Simulation summary

* TbInSe2 in R-3m: r²SCAN (remark: 4f moments left out) magnetic moment 0.00 μB per formula unit
* Pt1 S1 Se3 V1 in Pm: DFT-LDA (remark: another spin order may be lower) net moment 0.88 μB/formula unit